First-principles data

Calculations on Mn3Ti3S8 (R-3m) with r2SCAN + SOC yield a m_orb(Ti) for M ∥ c of -0.007 μ_B and a Ti orbital moment for magnetization along the a axis of -0.010 μ_B.